compound  symmetry  system  theory  κL ∥ a (within one 100 nm grain) [W/m·K]  lattice thermal conductivity along the b axis within a single 100 nm grain [W/m·K]  intragrain lattice thermal conductivity along c for a grain size of 100 nm [W/m·K]
Pd3P2Se6S2  P-3m1  at 600 K  r²SCAN+rVV10  0.73  0.73  0.55
Y3AgO6  P-1  at 300 K  DFT (r2SCAN)  5.4  5.8  4.7